- intermetallic PtCuGaMg in F-43m, cubic: PBEsol density of states within about 0.2 eV of the Fermi level 0.299 states/eV per atom, mean Fermi velocity 10.65 10⁵ m/s, shear modulus (Hill average) 28.22 GPa, Young's modulus (Hill average) 79.12 GPa, elastic constant C11 141.2 GPa, elastic constant C12 130.7 GPa
- strontium magnesium telluride SrMgTe2 in P-3m1, trigonal: DD-r2SCANH with spin-orbit coupling calculated band gap 2.31 eV
- PrNi5P2 in Immm, (121) surface, no spin: r2SCAN surface energy 1.50 J/m²
- francium lutetium copper sulfide FrLuCuS3 in Cmcm, orthorhombic: r2SCAN+rVV10 nearest neighbours (Cu–S) 2.28 Å, nearest neighbours (Lu–S) 2.65 Å, nearest neighbours (Fr–S) 3.61 Å
- GeAs2O7 in P-1, triclinic, positive charge carriers (holes): r2SCAN + spin-orbit coupling (remark: The holes are so heavy that they may hop rather than move in bands, which the calculation assumes) Seebeck coefficient at 300 K (doping 1e+18 per cm³) 708 μV/K, Seebeck coefficient at 300 K (doping 1e+19 per cm³) 510 μV/K, Seebeck coefficient at 300 K (doping 1e+20 per cm³) 313 μV/K, Seebeck coefficient at 300 K (doping 1e+21 per cm³) 126 μV/K
- titanium silicide Ti3Si in P63/mmc, hexagonal: r2SCAN interband ε2 (0.5 eV) 81, interband ε2 (0.75 eV) 59, interband ε2 (1 eV) 39, interband ε2 (1.25 eV) 34, interband ε2 (1.5 eV) 25, interband ε2 (2 eV) 26
- Y2Au5F21 in P2/c: r2SCAN (remark: has imaginary modes) highest polar longitudinal frequency 659 cm-1
- intermetallic Sr2Pt3GaAl4 in P-4m2, tetragonal: r2SCAN interband ε2 (0.5 eV) 63, interband ε2 (0.75 eV) 40, interband ε2 (1 eV) 34, interband ε2 (1.25 eV) 28, interband ε2 (1.5 eV) 22, interband ε2 (2 eV) 19
- copper cobalt sulfide Cu2CoS3 in Pmmn, orthorhombic: r2SCAN lattice constant a 3.743 Å, lattice constant b 11.22 Å, lattice constant c 5.108 Å, density 4.369 g/cm³, mean distance to the nearest neighbour 2.148 Å, shortest distance from Cu to its first shell of neighbours 2.230 Å
- C substituting for Si at the WSi2(110)/Si(001) interface, impurity sheet density 1.12×10¹⁴ cm⁻²: r2SCAN (remark: another sort of site lies lower; an idealized interface; this method failed its lab check) energy relative to the main interface site (in place of Si, in the interior of WSi2) 2.89 eV
- BaSbSe2F in P-1, triclinic: r2SCAN+rVV10 mean electron mass 0.52 electron masses
- intermetallic La2Pt9Ga in Cmmm, orthorhombic: r2SCAN reflectance (450 nm) 57 %, reflectance (550 nm) 62 %, reflectance (633 nm) 64 %, reflectance (650 nm) 64 %
- CoGe (110) deposited on Ru (0001): r2SCAN+rVV10 work of separation 4.32 J/m², shortest distance across 2.34 Å, contact potential -0.252 eV
- scandium cobalt nickel carbide ScCoNi2C in P4/mmm, tetragonal: r2SCAN absorption of a small sphere in water (400 to 700 nm) 14 μm²/μm³, absorption of a small sphere in water (700 to 1350 nm) 6.1 μm²/μm³
- (214) intermetallic Ta5W3 surface in P4/mmm, tetragonal: r2SCAN+rVV10 work function 4.11 eV
- chromium arsenide CrAs in P63/mmc, hexagonal: r2SCAN elastic constant (C11) 182 GPa, elastic constant (C12) 70.4 GPa, elastic constant (C13) 69.8 GPa, elastic constant (C33) 147 GPa, elastic constant (C44) 98.2 GPa
- barium lanthanum plutonium oxide BaLaPuO6 in P-31c, trigonal: r2SCAN+U energy above hull 105 meV/atom, density 6.21 g/cm³
- LiFe(SeO3)2 in I-42d, tetragonal: r2SCAN+U energy above hull 0.0 meV/atom, density 3.68 g/cm³
- intermetallic SrAu2ZnIn in I-4m2, tetragonal: r2SCAN resistivity times mean free path along worst axis 17.8 ×10⁻¹⁶ Ω m²
- MgFe2O2(BO3) in Pbam: r2SCAN+U energy above hull 0.0 meV/atom, density 4.28 g/cm³
- bismuth aluminum sulfide BiAlS3 in P21/c, monoclinic, absolute temperature 600 K: r2SCAN+rVV10 cubic forces at classical thermal displacements percent of harmonic 23, four phonon percent of heat carrying phonons scattering 12, tunnelling percent of conductivity 27
- Sr2Nb2O7 in P41212: HSE06 calculated least direct gap 2.32 eV [measured: Sr2Nb2O7 ((110) layered perovskite, Cmc21): band gap 4.1 eV]
- barium iron niobium oxide Ba3FeNb2O9 in C2/m, monoclinic: r2SCAN+U shifted to the HSE06 gap calculated onset above band gap 0.42 eV, onset of direct absorption at 10 per μm 4.46 eV, direct absorption at 589 nm 0.0066 per μm, efficiency of an ideal solar cell 0.5 μm thick by direct absorption 12.7 %
- Pt2Mo-type MoNi2 in Immm, orthorhombic: r2SCAN wavelength (dip in reflectance) 650 nm, reflectance (dip in reflectance) 59 %
- α-Na3UO4: r2SCAN+U energy of formation -2.64 eV per atom [measured: Na3UO4 (phase not stated): formation enthalpy -2025.1 kJ/mol, or -2.6236 eV/atom (298 K)]
- SrYCuSe2S in Cmcm, orthorhombic, absolute temperature 300 K: r2SCAN median speed (heat carriers along the worst direction) 1.8 km/s, median lifetime (heat carriers along the worst direction) 16 ps
- intermetallic CaTi4Ir5 in P4/mmm, tetragonal: r2SCAN interband ε2 (0.5 eV) 83, interband ε2 (0.75 eV) 36, interband ε2 (1 eV) 26, interband ε2 (1.25 eV) 21, interband ε2 (1.5 eV) 20, interband ε2 (2 eV) 28
- scheelite CaWO4, F_O: HSE06 transition level above valence band (+1/0) 4.10 eV, transition level below conduction band (+1/0) 1.59 eV
- barium ytterbium copper phosphide BaYbCu2P2 in P-3m1, trigonal: r2SCAN volume 20.2 Å³ per atom
- Ta6PtSn in Pm-3: r2SCAN states at the Fermi level 1.26 per eV per atom
- intermetallic AgAu8Ga2 in C2/m, monoclinic: r2SCAN energy of formation -0.07 eV per atom
- a-As48Se52: a learned potential density 4.258 g/cm³, number density 33.288 atoms/nm³, mean coordination 2.490